First-principles data

According to r²SCAN, tetragonal InCu2TlS4 [I-4] has a distance to the convex hull of 19 meV/atom, a cohesive energy of the solid of 3.49 eV/atom, a density of states at the Fermi level of 0.008 per eV per atom, an unrenormalised electronic heat capacity coefficient of 0.144 mJ/(mol K²), a D_calc of 5.49 g/cc and a ΔEf with SOC of -0.474 eV/atom.
At the r²SCAN level, hexagonal Nb4FeSe8 [P63/mmc] shows a distance to the convex hull of 0.0 meV/atom, a cohesive energy of the solid of 4.85 eV/atom, a density of states at the Fermi level of 0.41 per eV per atom, an unrenormalised electronic heat capacity coefficient of 12.5 mJ/(mol K²) and a D_calc of 6.49 g/cc.
According to r²SCAN, tetragonal Zr3Te [P4/mmm] has a distance to the convex hull of 100 meV/atom, a cohesive energy of the solid of 5.31 eV/atom, a density of states at the Fermi level of 0.72 per eV per atom, an unrenormalised electronic heat capacity coefficient of 6.76 mJ/(mol K²), a D_calc of 7.39 g/cc and a ΔEf with SOC of -0.472 eV/atom.
According to r²SCAN, LaNiZr2N4 [Cmcm] has a distance to the convex hull of 0.0 meV/atom, a cohesive energy of the solid of 6.39 eV/atom, a density of states at the Fermi level of 0.25 per eV per atom, an unrenormalised electronic heat capacity coefficient of 4.64 mJ/(mol K²) and a D_calc of 7.10 g/cc.
At the r²SCAN level, tetragonal Al5CuHf [P4/mmm] shows a distance to the convex hull of 90 meV/atom, a cohesive energy of the solid of 4.28 eV/atom, a density of states at the Fermi level of 0.45 per eV per atom, an unrenormalised electronic heat capacity coefficient of 7.35 mJ/(mol K²), a D_calc of 5.45 g/cc and a ΔEf with SOC of -0.250 eV/atom.
According to r²SCAN, tetragonal GaPd6Fe [P4/mmm] has a distance to the convex hull of 35 meV/atom, a cohesive energy of the solid of 4.32 eV/atom, a density of states at the Fermi level of 0.67 per eV per atom, an unrenormalised electronic heat capacity coefficient of 12.64 mJ/(mol K²) and a D_calc of 10.92 g/cc.
At the r²SCAN level, cubic AlW [Fd-3m] shows a distance to the convex hull of 78 meV/atom, a cohesive energy of the solid of 5.85 eV/atom, a density of states at the Fermi level of 0.18 per eV per atom, an unrenormalised electronic heat capacity coefficient of 0.84 mJ/(mol K²), a D_calc of 11.64 g/cc and a ΔEf with SOC of -0.051 eV/atom.
At the r²SCAN level, TiRuSi [Pnma] shows a distance to the convex hull of 55 meV/atom, a cohesive energy of the solid of 6.09 eV/atom, a density of states at the Fermi level of 0.22 per eV per atom, an unrenormalised electronic heat capacity coefficient of 1.59 mJ/(mol K²) and a D_calc of 6.79 g/cc.
According to r2SCAN+rVV10, monoclinic IrZnCl6 [C2] has a distance to the convex hull of 0.0 meV/atom, a cohesive energy of the solid of 3.11 eV/atom, a density of states at the Fermi level of 0.59 per eV per atom, an unrenormalised electronic heat capacity coefficient of 11.12 mJ/(mol K²), a D_calc of 4.36 g/cc and a ΔEf with SOC of -0.980 eV/atom.
According to r²SCAN, cubic ordered Mg0.5Zn0.5Cu [Fm-3m] has a distance to the convex hull of 69 meV/atom, a cohesive energy of the solid of 2.84 eV/atom, a density of states at the Fermi level of 0.26 per eV per atom, an unrenormalised electronic heat capacity coefficient of 1.22 mJ/(mol K²) and a D_calc of 6.65 g/cc.
At the r²SCAN level, CaYRu2In4 [Amm2] shows a distance to the convex hull of 101 meV/atom, a cohesive energy of the solid of 3.90 eV/atom, a density of states at the Fermi level of 0.42 per eV per atom, an unrenormalised electronic heat capacity coefficient of 7.84 mJ/(mol K²) and a D_calc of 7.48 g/cc.
According to r²SCAN, monoclinic Rh2O2F3 [C2/c] has a distance to the convex hull of 0.0 meV/atom, a cohesive energy of the solid of 4.20 eV/atom, a density of states at the Fermi level of 0.25 per eV per atom, an unrenormalised electronic heat capacity coefficient of 4.13 mJ/(mol K²) and a D_calc of 6.37 g/cc.
At the r²SCAN level, Hf3Ni2Si4 [C2/m] shows a distance to the convex hull of 26 meV/atom, a cohesive energy of the solid of 6.02 eV/atom, a density of states at the Fermi level of 0.31 per eV per atom, an unrenormalised electronic heat capacity coefficient of 6.66 mJ/(mol K²), a D_calc of 9.49 g/cc and a ΔEf with SOC of -0.793 eV/atom.
At the r²SCAN level, rhombohedral AgRh4Hf3 [R-3m] shows a distance to the convex hull of 22 meV/atom, a cohesive energy of the solid of 6.27 eV/atom, a density of states at the Fermi level of 0.62 per eV per atom, an unrenormalised electronic heat capacity coefficient of 11.68 mJ/(mol K²), a D_calc of 13.19 g/cc and a ΔEf with SOC of -0.813 eV/atom.
According to r²SCAN, orthorhombic IrY2Si [Amm2] has a distance to the convex hull of 44 meV/atom, a cohesive energy of the solid of 5.94 eV/atom, a density of states at the Fermi level of 0.57 per eV per atom, an unrenormalised electronic heat capacity coefficient of 5.32 mJ/(mol K²), a D_calc of 7.52 g/cc and a ΔEf with SOC of -0.927 eV/atom.
At the r²SCAN level, tetragonal SnAuMg2 [P4/mmm] shows a distance to the convex hull of 86 meV/atom, a cohesive energy of the solid of 2.87 eV/atom, a density of states at the Fermi level of 0.32 per eV per atom, an unrenormalised electronic heat capacity coefficient of 2.96 mJ/(mol K²), a D_calc of 7.34 g/cc and a ΔEf with SOC of -0.350 eV/atom.
At the r²SCAN level, Hf3NbRu4 [Pmmm] shows a distance to the convex hull of 28 meV/atom, a cohesive energy of the solid of 7.04 eV/atom, a density of states at the Fermi level of 0.47 per eV per atom, an unrenormalised electronic heat capacity coefficient of 8.80 mJ/(mol K²), a D_calc of 12.95 g/cc and a ΔEf with SOC of -0.706 eV/atom.
According to r²SCAN, cubic SnIrRuSc [F-43m] has a distance to the convex hull of 0.0 meV/atom, a cohesive energy of the solid of 5.90 eV/atom, a density of states at the Fermi level of 0.09 per eV per atom, an unrenormalised electronic heat capacity coefficient of 0.84 mJ/(mol K²), a D_calc of 11.66 g/cc and a ΔEf with SOC of -0.707 eV/atom.
According to r2SCAN+rVV10, tetragonal La2GeS [I41/amd] has a distance to the convex hull of 0.0 meV/atom, a cohesive energy of the solid of 5.66 eV/atom, a density of states at the Fermi level of 0.21 per eV per atom, an unrenormalised electronic heat capacity coefficient of 2.00 mJ/(mol K²) and a D_calc of 5.67 g/cc.
According to r²SCAN, orthorhombic Ga8Rh2Eu [Pbam] has a distance to the convex hull of 0.0 meV/atom, a cohesive energy of the solid of 3.81 eV/atom, a density of states at the Fermi level of 0.19 per eV per atom, an unrenormalised electronic heat capacity coefficient of 4.8 mJ/(mol K²) and a D_calc of 8.05 g/cc.
At the r²SCAN level, tetragonal Ga2Sc5Te [I4/mcm] shows a distance to the convex hull of 28 meV/atom, a cohesive energy of the solid of 4.25 eV/atom, a density of states at the Fermi level of 0.72 per eV per atom, an unrenormalised electronic heat capacity coefficient of 13.60 mJ/(mol K²), a D_calc of 4.75 g/cc and a ΔEf with SOC of -0.732 eV/atom.
According to r²SCAN, tetragonal Pt2MnTa [I4/mmm] has a distance to the convex hull of 37 meV/atom, a cohesive energy of the solid of 6.32 eV/atom, a density of states at the Fermi level of 0.31 per eV per atom, an unrenormalised electronic heat capacity coefficient of 2.88 mJ/(mol K²), a D_calc of 17.05 g/cc and a ΔEf with SOC of -0.680 eV/atom.
According to r²SCAN, hexagonal GaSrGe [P63/mmc] has a distance to the convex hull of 0.0 meV/atom, a cohesive energy of the solid of 3.47 eV/atom, a density of states at the Fermi level of 0.33 per eV per atom, an unrenormalised electronic heat capacity coefficient of 2.34 mJ/(mol K²) and a D_calc of 5.11 g/cc.
At the r²SCAN level, monoclinic Pt8SrP2 [C2/m] shows a distance to the convex hull of 0.0 meV/atom, a cohesive energy of the solid of 5.53 eV/atom, a density of states at the Fermi level of 0.43 per eV per atom, an unrenormalised electronic heat capacity coefficient of 11.1 mJ/(mol K²), a D_calc of 15.72 g/cc and a ΔEf with SOC of -0.579 eV/atom.
According to r²SCAN, monoclinic Zn3IrZr6 [P21/m] has a distance to the convex hull of 89 meV/atom, a cohesive energy of the solid of 4.90 eV/atom, a density of states at the Fermi level of 0.73 per eV per atom, an unrenormalised electronic heat capacity coefficient of 17.2 mJ/(mol K²), a D_calc of 8.11 g/cc and a ΔEf with SOC of -0.333 eV/atom.
At the r²SCAN level, tetragonal InCuIr2B [P4/mmm] shows a distance to the convex hull of 88 meV/atom, a cohesive energy of the solid of 5.50 eV/atom, a density of states at the Fermi level of 0.18 per eV per atom, an unrenormalised electronic heat capacity coefficient of 2.10 mJ/(mol K²), a D_calc of 13.82 g/cc and a ΔEf with SOC of -0.127 eV/atom.
According to r2SCAN+U, tetragonal RuCuAc2O6 [I4/m] has a distance to the convex hull of 0.0 meV/atom, a density of states at the Fermi level of 0.05 per eV per atom, an unrenormalised electronic heat capacity coefficient of 1.1 mJ/(mol K²), a D_calc of 9.17 g/cc and a ΔEf with SOC of -2.468 eV/atom.
At the r²SCAN level, orthorhombic Ga9Ir2Y3 [Immm] shows a distance to the convex hull of 64 meV/atom, a cohesive energy of the solid of 4.42 eV/atom, a density of states at the Fermi level of 0.25 per eV per atom, an unrenormalised electronic heat capacity coefficient of 8.1 mJ/(mol K²), a D_calc of 8.61 g/cc and a ΔEf with SOC of -0.688 eV/atom.
According to r²SCAN, triclinic EuZn(OH)4·H2O [P-1] has a distance to the convex hull of 0.0 meV/atom, a cohesive energy of the solid of 3.94 eV/atom, a density of states at the Fermi level of 0.20 per eV per atom, an unrenormalised electronic heat capacity coefficient of 6.1 mJ/(mol K²) and a D_calc of 3.91 g/cc.
According to r²SCAN, orthorhombic AlNiCoSc2 [Imm2] has a distance to the convex hull of 32 meV/atom, a cohesive energy of the solid of 4.68 eV/atom, a density of states at the Fermi level of 0.68 per eV per atom, an unrenormalised electronic heat capacity coefficient of 8.00 mJ/(mol K²) and a D_calc of 4.93 g/cc.
According to r²SCAN, monoclinic CoLaC2 [Cc] has a distance to the convex hull of 0.0 meV/atom, a cohesive energy of the solid of 6.28 eV/atom, a density of states at the Fermi level of 0.08 per eV per atom, an unrenormalised electronic heat capacity coefficient of 0.80 mJ/(mol K²) and a D_calc of 6.82 g/cc.
According to r²SCAN, tetragonal ZnNb2Ta [P4/mmm] has a distance to the convex hull of 57 meV/atom, a cohesive energy of the solid of 5.61 eV/atom, a density of states at the Fermi level of 0.83 per eV per atom, an unrenormalised electronic heat capacity coefficient of 7.84 mJ/(mol K²), a D_calc of 10.55 g/cc and a ΔEf with SOC of -0.041 eV/atom.